1. LiAgSrSi2 in I-4m2, #119: PBEsol unit-cell volume 193.8 Å³, number of formula units Z 2, volume per atom 19.38 Å³
2. Co4AgNb in F-43m, #216: r2SCAN (remark: doubtful) unit-cell volume 308.7 Å³, number of formula units Z 4
3. InSb2Te in P4/mmm: r²SCAN+rVV10 unit-cell volume 116.8 Å³, number of formula units Z 1, volume per atom 29.19 Å³
4. Hf2S3Se in P3m1: PBE+D3(BJ) unit-cell volume 132.2 Å³, number of atoms in the cell 6